compound, symmetry, method, field gradient Vzz (Fe) [×10²¹ V/m²], field gradient's asymmetry (Fe), field gradient Vzz (Si) [×10²¹ V/m²], field gradient's asymmetry (Si), field gradient Vzz (N) [×10²¹ V/m²], field gradient's asymmetry (N)
CeFeNSi, P4/nmm, r2SCAN, -2.49, 0.00, -0.36, 0.00, 0.15, 0.00